Calculated properties

BaCaF4 (I41/amd) by DFT-PBE => volume of the unit cell 408.5 Å³, number of atoms in the cell 24
Sn3S2Se2Te2 (P3m1) by vdW-DF => volume of the unit cell 280.0 Å³, number of atoms in the cell 9